DFT results

tetragonal LiCd2GaTe4 (space group I-42m), at 3 gigapascals by N12 -> relative permittivity ε_r (electronic contribution, averaged over directions) 7.773, direction-averaged n(0) 2.788
monoclinic AlGaTa2O8 (space group Cm) by EV93 -> relative permittivity ε_r (electronic contribution, averaged over directions) 3.896, direction-averaged n(0) 1.974
cubic Rb2BiIO6 (space group Fm-3m) by GGA-PBEsol (remark: doubtful) -> relative permittivity ε_r (electronic contribution, averaged over directions) 5.840, direction-averaged n(0) 2.417
hexagonal YSeF (space group P-6m2) by HLE16 -> relative permittivity ε_r (electronic contribution, averaged over directions) 6.033, direction-averaged n(0) 2.456